Calculated properties

At the r2SCAN+D3(BJ)-ATM level, orthorhombic lanthanum yttrium oxide (at a pressure of 3 GPa) shows a lowest optical phonon at the zone centre (negative if imaginary) of 72.06 cm⁻¹, a mean electronic relative permittivity of 4.268 and a long-wavelength refractive index (mean over directions) of 2.066.
At the HISS level, Li2Ta2SeS3 (P3m1) shows a calculated smallest direct gap of 1.794 eV.